First-principles data

hybrid DFT (HSE06) predicts that chalcopyrite InGaP2 (I-42d) has a calculated band gap of 2.00 eV. In the lab, InGaP2 (phase not stated) shows a band gap of 1.8 eV. N12 gives ordered Ge0.2Si0.8 (C2/m) a calculated band gap of 0.62 eV. Experiment gives Ge0.2Si0.8 (alloy, amorphous) an optical gap of 1.62 eV (film, hydrogenated (a-Si1-xGex:H), glow discharge). an optimally tuned hybrid with spin-orbit coupling predicts that Pb4Ga4GeS12 (P-42_1c) (using the r²SCAN-relaxed structure) has a calculated band gap of 3.12 eV. Experiment gives Pb4Ga4GeS12 (P-421c) a band gap of 2.35 eV (tetragonal, approximate). r2SCAN+D3(BJ) predicts that LiBaGaBi2 (I-4m2) (at the lattice parameters of LiBaAlBi2) has a calculated band gap of 0.00 eV. GW (G₀W₀@HSE06) gives C2H2N2O (Pnma) a calculated band gap of 7.97 eV. GW (G₀W₀@r2SCAN) gives MgP2O6 (C2/c) a calculated band gap of 9.80 eV. hybrid DFT (HSE06) gives the random-alloy phase of (GaxAl1−x)2O3 (x = 0.896) (C2/m) a calculated band gap of 4.37 eV. HSE06+D3 predicts that Pb2SeI2 (R-3m) has a calculated band gap of 1.76 eV. hybrid DFT (HSE06) gives ordered Sr0.5Ca0.5Be2N2 (P-3m1) a calculated band gap of 2.10 eV. hybrid DFT (HSE06) gives the random-alloy phase of ZnxMg1−xGeAs2 (x = 0.875) (I-42d) a calculated band gap of 1.05 eV. B3PW91 predicts that TlMgYCl6 (P312) has a calculated band gap of 6.22 eV. hybrid DFT (HSE06) predicts that RbCdP (P6_3/mmc) has a calculated band gap of 0.85 eV. DFT (r2SCAN) predicts that KCaBeF5 (C2/c) has a calculated band gap of 7.75 eV. r2SCAN+U predicts that Cu3ZnV4O14 (P1) has a calculated band gap of 1.95 eV. hybrid DFT (HSE06) gives YNbCo2Sb2 (Pmn2_1) a calculated band gap of 1.36 eV. WC predicts that Al3PAsSb (P3m1) has a calculated band gap of 0.47 eV. DFT (PBEsol) gives BaCu2TiTe3Se (P1) a calculated band gap of 0.70 eV. r2SCAN+D4 gives K3AgCl4 (Cmmm) a calculated band gap of 3.63 eV. DFT (PBEsol) gives a L12 Fe3Ge(1 1 1) slab (6.2 Å thick) a calculated band gap of 0.00 eV. revM06 predicts that Li2HgGeS3Se (P1) (P1 ordering, 67% unlike pairs) has a calculated band gap of 4.56 eV. hybrid DFT (HSE06) gives Ga3BN4 (Cm) a calculated band gap of 3.63 eV. hybrid DFT (HSE06) predicts that Rb3Fe(PO4)2 (C2/m) has a calculated band gap of 3.44 eV. HSE03 gives HgCdSSe (Pmm2) a calculated band gap of 0.67 eV. hybrid DFT (HSE06) predicts that K4CdO3 (Cc) has a calculated band gap of 2.41 eV.